| crystal | symmetry | functional | result |
|---|---|---|---|
| Mn₅Co₆Ga | Cmmm | MACE-MPA-0 (machine-learned potential) | atomic volume 11.9 Å³/atom |
| CaLa2SnN | P4/mmm | DFT (r2SCAN) | lowest optical phonon frequency at Γ (imaginary shown as negative) 85.54 cm-1 |
| UCo₂Ga | P2₁/m | DFT (r2SCAN) | bulk modulus B 97 GPa |
| CuMg₂GaSe₄ | I-42m | DFT (r2SCAN) | position of the strongest Raman peak 167 cm-1; area percentage of the strongest Raman peak 45; Raman efficiency (strongest line) 2900 ×10⁻⁹ per cm per sr; Raman scattering efficiency integrated over the whole spectrum 6500 ×10⁻⁹ per cm per sr; orientationally averaged clamped-ion permittivity 6.14 |